TbOsB2 (Pnma) by DFT (r2SCAN) -> mean atomic volume 12.5 Å3/atom
fluorcaphite (SrCa₄(PO₄)₃F), temp. 600 K by DFT (r2SCAN) -> median mean free path (MFP) of heat-conducting phonons 2.0 nm, median group speed of heat-conducting phonon modes 3.1 km s⁻¹, median phonon scattering time for heat-carrying modes 0.78 ps
cubic BaCuIn₃ (#221) by DFT (PBEsol) -> E_f -0.16 eV/atom
orthorhombic Ti₄Mn₂Rh₄Au₂Al₃Ga (#42), uniaxial strain ∥ [010]: +1.5% by HSEsol -> near-Fermi-level density of states (DOS, window half-width ≈ 0.4 eV) 0.259 states/eV per atom
USbTe (P4/nmm) by TM (remark: doubtful: it includes the strain energy of another functional's geometry) -> E_f -0.66 eV/atom
Ta5W3 (P4/mmm), -2.4% uniaxial strain along [001] by EAM (force field) -> mean atomic volume 17.0 Å3/atom
tetragonal NiIn₆ (#123) by DFT (r2SCAN) -> ħω_p (intraband, unscreened) 7.41 eV, smallest principal value of unscreened ħω_p 7.10 eV, energy of the lowest-lying plasmon 11.57 eV, −ε′/ε″ (633 nm) 1.1, percentage of solar radiation absorbed by an opaque slab 17 %, visible light transmittance of a 10 nm film 15 %
trigonal In₂Ga₄P₃Sb₃ (#156), neutral gallium on the phosphorus site (next to 3 Ga and 1 In), 48-site supercell, all Δμ = 0 relative to the elemental phases by optPBE-vdW (remark: doubtful: it includes the strain energy of another functional's geometry) -> E_form 1.09 eV
CoOsF6 (R-3), (11-20) surface, 13.0 Å film by DFT (PBEsol) -> largest single-site spin moment (m_max) 2.601 Bohr magnetons
orthorhombic BaB₄O₇ (#62) by DFT (r2SCAN) -> electric field gradient Vzz at Ba -7.91 ×10²¹ V/m², EFG asymmetry parameter η at the Ba site 0.57, unsigned quadrupole coupling constant (QCC) of Ba 45.1 MHz, highest pure quadrupole resonance frequency of barium 23.7 MHz
Na2UO2(P2O7) (Pna21), O vacancy, site 4a at 0.22 0.53 0.25, in the growth that favours it most by r2SCAN with HSE06 band edges (remark: further charges may be stable) -> E_form at the VBM (q = +2) -2.39 eV, E_form at the VBM (q = +1) -1.29 eV, E_form at the VBM (q = 0) 1.65 eV
cubic LaC (#217) by DFT (LDA) (remark: doubtful: it includes the strain energy of another functional's geometry) -> E_f 0.90 eV/atom
Ba4SrIn5 (P4/mmm) by DFT (r2SCAN) -> net spin moment 0.00 μB per atom
C12H12I2N2Zn (C2/c) by r2SCAN+rVV10 shifted to the HSE06 gap -> refractive index extrapolated to infinite wavelength 1.87, ε∞ 3.50, index of refraction at 589 nm 1.94, static electronic birefringence 0.265, optical birefringence at 589 nm 0.329, Vd 16
monoclinic MnFeF₄ (#14) by r2SCAN+U -> mean atomic spin moment of manganese including its induced spin density 5 Bohr magnetons, mean atomic spin moment of iron including its induced spin density 4 Bohr magnetons
hexagonal MoVSe₄ (#187) by rVV10 (remark: without LO-TO splitting) -> highest optical phonon frequency at Γ 328 cm^-1
rhombohedral Ag₂RuBr₆ (#148) by r2SCAN+rVV10 -> E_f -0.40 eV/atom
trigonal GaSiSe₃ (#162) by hybrid DFT (HSE06) -> theoretical electronic band gap 1.58 eV
Pnma NiGe(001) on F-43m CdTe(100) by r2SCAN+rVV10 (remark: this method failed a lab check: work of separation) -> interfacial work of separation 1.13 J/m^2
tetragonal LaIr₂SnP (#129) by DFT (r2SCAN) -> density of states at the Fermi level 0.34 per eV per atom
Ni6AlGe (P4/mmm) by r2SCAN+DMFT at 600 K with a fixed double counting -> smaller of the magnetic-ion shares of the valence and conduction band edge states in DMFT, taken as 0 when no gap exists or a wide band sets it 0.00 %
triclinic K₂SnSe₃ (#2), temp. 300 K by r2SCAN+rVV10 -> median mean free path (MFP) of heat-conducting phonons 10 nm, median group speed of heat-conducting phonon modes 1.4 km s⁻¹, median phonon scattering time for heat-carrying modes 6.0 ps
rhombohedral perovskite PrAlO₃ by DFT (LDA) -> E_f -3.64 eV/atom
hexagonal Nb₄MoC₂N₃ (#187) by MACE-MPA-0 (machine-learned potential) -> VRH shear modulus G 141.3 GPa, Hill Young's modulus EH 378.2 GPa, elastic constant C11 608.8 GPa, elastic constant C12 271.9 GPa, elastic constant C13 262.1 GPa, elastic constant C33 691.5 GPa